Calculated properties

Formula	Space group	Functional	net magnetic moment μ [μ_B/atom]
CuV4S8	F-43m	r²SCAN	0.40
SrNi2Si	Pmmn	r²SCAN	0.00
AlHTe	Cmc2_1	r²SCAN	0.00
CsTiF4	P4/mmm	r²SCAN+U	0.00
Gd2CuSb2	P6_3/mmc	r²SCAN	0.00
SrLaRu2O6	I4/mmm	r²SCAN	0.30
Sr2TiSiN4	I-4	HSE06	0.00
Co2GeSi	Pmn21	WC	0.14
Zr2FeAl3	Pmna	GGA-PBE	0.00
Cs3TaTe5	P6_3/m	r²SCAN+rVV10	0.00
Cs2Cr2O7	Cm	r²SCAN	0.00
NaNbO3	Fd-3m	r²SCAN	0.00